First-principles data

DFT-r2SCAN run on orthorhombic Th₂Sb₂AsS (space group Pmma) finished: intrinsic resistivity at 300 K = 14.8 micro-ohm cm
DFT (LDA) run on AlBN2 (space group Pm) finished: calculated E_gap = 1.36 eV